First-principles data

With rigid-ion Morse (force field), we obtain for MgSiO3 (space group C2/m) a conventional cell volume of 190.0 Å³ and a number of atoms in the cell of 20.
Calculations on ZnPtCa2 (space group Amm2) with PET-OMat-S (machine-learned potential) yield a conventional cell volume of 198.1 Å³ and a number of formula units Z of 2.
With r²SCAN+rVV10, we obtain for rubidium bromide (RbBr) (space group P63/mmc) a conventional cell volume of 160.4 Å³, a number of atoms in the cell of 4 and a volume per atom of 40.10 Å³.
Calculations on SnPbS3 (space group Cmcm) with DFT (PBEsol) yield a conventional cell volume (20 atoms) of 454.4 Å³.